Simulation summary

We ran HSE on CsCeHgS3 (Cmcm) and found that its calculated band gap is 2.9 eV.

We ran r²SCAN on Nb6MoCo (I4/mmm) and found that its C_abs/V of a small sphere in water (400–700 nm) is 11 μm²/μm³ and its C_abs/V of a small sphere in water (700–1350 nm) is 3.2 μm²/μm³.

We ran Meep, on r2SCAN on MgGaAl (I41/amd) and found that its extinction ratio of the wire-grid polariser at a wavelength of 193 nm is 2.0 dB and its pass-axis transmittance of the wire grid at 193 nm is 30 %.

We ran r2SCAN+rVV10 on HfPdRuCu (P4/mmm) (1:1 superlattice) (remark: doubtful: it includes the strain energy of another functional's geometry) and found that its ΔEf is -0.5 eV per atom.

When U4PdGa12 (Im-3m) is calculated with r²SCAN, the rigidity modulus is 68.8 GPa, the Young's modulus is 167 GPa, the Poisson's ratio ν is 0.21, the ρ_calc is 9.84 g cm⁻³, the bulk modulus is 95.8 GPa and the universal anisotropy index A^U is 0.06.

When NbGa3 (101) on CuAlS2 (101) is calculated with r2SCAN+rVV10 (remark: this method failed a lab check: work of separation), the ideal work of separation is 1.57 J/m^2.

When Ba2Sr4Ca3 (Fmmm) is calculated with r²SCAN, the ρ_calc is 2.46 g cm⁻³.

When Sr2CuAuSb2 (P-6m2) is calculated with r2SCAN+rVV10, the imaginary part of the interband dielectric function at 3 eV is 9.8 and the imaginary part of the interband dielectric function at 5 eV is 5.5.

When PuOs4P12 (Im-3) is calculated with r²SCAN, the spontaneous magnetization is 0.19 T and the DOS spin polarization at EF is 64 %.

We ran G0W0 from r2SCAN, with spin-orbit coupling where it matters, averaged at 300 K, over all directions on TiSn5O12 (P-421m) and found that its average electron effective mass (G0W0) is 0.35 m0.

When Ca2NiIr3Ge4 (P-4m2) is calculated with r²SCAN, the rigidity modulus is 30.4 GPa, the Young's modulus is 84.8 GPa, the Poisson's ratio ν is 0.39, the ρ_calc is 9.45 g cm⁻³, the bulk modulus is 131 GPa and the universal anisotropy index A^U is 0.67.

We ran r²SCAN on CrVO4-type thallium(III) phosphate and found that its band-gap shift per unit pressure is 39.2 meV/GPa, its calculated volume deformation potential of the band gap aV is -2.73 eV, its calculated volume deformation potential of the minimum direct band gap is -3.71 eV and its bulk modulus is 69.7 GPa.

We ran r²SCAN on Ti2AuC (P63/mmc) and found that its calculated energy gap including spin-orbit interaction is 0.00 eV.

We ran r2SCAN+rVV10 with HSE06 band edges on the In2O3 (100)/PrN (100) interface (remark: 4f levels left out) and found that its valence band discontinuity ΔEv (positive if higher in In2O3) is -2.98 eV and its conduction band discontinuity ΔEc (positive if higher in In2O3) is -0.79 eV.

We ran DFT-LDA on InGa2BAsP3 (Cm) (remark: doubtful: the gap is so narrow that the bands may be inverted) and found that its hole effective mass (harmonic mean over directions) is 0.146 m0.

When a random mixed crystal of CdGe(As0.75P0.25)2 (I-42d) is calculated with r2SCAN+rVV10, the enthalpy of mixing is 3.2 meV/atom, the enthalpic interaction parameter is 0.034 eV per shared site, the ρ_calc is 5.37 g cm⁻³ and the volume in excess of the Vegard's law prediction is -0.1 %.

We ran r2SCAN with HSE06 band edges on a N-on-Al antisite (N_Al) in Ga3AlN4 (P-43m) and found that its PL FWHM (300 K, hole capture, initial charge 0) is 0.66 eV.

When a neutral In vacancy defect (Vac_In) in CaIrIn2 (Cmcm) is calculated with r²SCAN, the change in net magnetic moment per vacancy is 0.00 μ_B.

When Ti5C4N (C2/m) is calculated with r²SCAN, the ρ_calc is 5.01 g cm⁻³, the energy relative to the most stable decomposition products is 1 meV/atom, the crystal binding energy relative to isolated atoms is 7.07 eV per atom and the electronic DOS g(EF) is 0.19 per eV per atom.

We ran r²SCAN on Ca3Al2P4 (Pnnm) and found that its electron DOS mass mde is 0.64 m0, its effective DOS Nc (T = 300 K) is 1.3e+19 cm⁻³, its splitting between the lowest and second-lowest conduction bands is 0.10 eV, its effective mass of holes is 0.54 m0, its valence-band density-of-states effective mass is 0.99 m0 and its Nv at 300 K is 2.5e+19 cm⁻³.

When a random mixed crystal of CuAlTeS (I-42d) is calculated with HSE, the calculated band gap is 2.1 eV.

We ran r²SCAN on La3Sn (I4/mmm) and found that its perceptual lightness L* is 81, its CIELAB a* (+ red, − green) is 0.00, its b* is 1 and its chroma in the CIE L*a*b* colour space is 1.

When niobium gallium carbide (Nb2GaC) (R3m) is calculated with r²SCAN, the imaginary part of the interband dielectric function at 0.5 eV is 16, the imaginary part of the interband dielectric function at 0.75 eV is 21, the imaginary part of the interband dielectric function at 1 eV is 18, the imaginary part of the interband dielectric function at 1.25 eV is 18, the imaginary part of the interband dielectric function at 1.5 eV is 22 and the imaginary part of the interband dielectric function at 2 eV is 20.

When a Sm/GaSb (100) Schottky junction is calculated with r2SCAN with HSE06 band edges (remark: this method failed a lab check: a barrier's change between two contacts on one III–V crystal; this method failed a lab check: a barrier's change between two nitrides or other such compounds on Si or Ge; 4f levels left out), the electron Schottky barrier is 0.0418 eV and the hole Schottky barrier is 0.496 eV.

When Ca2GaSn (P4/mmm) is calculated with GGA-PBEsol, the C13 is 37.97 GPa, the C33 is 46.81 GPa, the C44 is 36.79 GPa, the Poisson's ratio (Hill) is 0.300, the vL (polycrystal) is 3.884 km/s and the polycrystalline shear wave velocity is 2.075 km/s.

We ran r2SCAN+rVV10 on Ge2O3 (R-3) (absolute temperature 600 K) and found that its force from third-order IFCs as % of that from second-order IFCs at classical thermal displacements is 19, its 4ph percentage of the scattering rate of heat-carrying modes is 6 and its tunnelling contribution as a percentage of thermal conductivity is 4.

We ran r²SCAN on Ra2Cu(OH)6 (P21/c) and found that its modulus of the Cu atomic spin moment with SO coupling is 0.67 μ_B and its spin contribution to the total magnetic moment with SOC is 1.00 μB per formula unit.

When Ba2Sr3Rh9P7 (P-6) is calculated with r²SCAN, the atomic volume is 20 Å³/atom.

When sodium lutetium sulfide (NaLuS2) (R-3m) is calculated with r2SCAN+rVV10, the ρ_calc is 5.12 g cm⁻³, the energy relative to the most stable decomposition products is -182 meV/atom and the crystal binding energy relative to isolated atoms is 5.09 eV per atom.

When RaP2O6 (P-31m) is calculated with HSE06+BSE, the ground-state direct-exciton binding energy is 0.586 eV and the BSE refractive index at 589 nm is 1.843.

When monolayer PtTe2 supported on Cu (110) is calculated with r2SCAN+rVV10 with HSE06 band edges (remark: this method failed a lab check: a barrier's change between two contacts, against spectra), the electron Schottky barrier is 0.70 eV and the hole Schottky barrier is -0.049 eV.

When the N–Si complex (N_O–Si_Al) in theta-aluminum oxide is calculated with PBE0, the pair binding energy (energy released on pairing) for N_O^{+} + Si_Al^{+} ⇌ (N_O–Si_Al)^{2+} is -0.51 eV, the pair binding energy (energy released on pairing) for N_O^{0} + Si_Al^{+} ⇌ (N_O–Si_Al)^{+} is 0.30 eV and the pair binding energy (energy released on pairing) for N_O^{-} + Si_Al^{+} ⇌ (N_O–Si_Al)^{0} is 1.31 eV.